Calculated properties

1. In3AlP4 (I-43m): DFT-PBEsol volume of the conventional unit cell (16 atoms) 307.1 Å³
2. ordered Zn0.25Cd0.75O (P-43m): DFT-r2SCAN volume of the conventional unit cell 121.6 Å³, number of atoms in the cell 8, volume per atom 15.20 Å³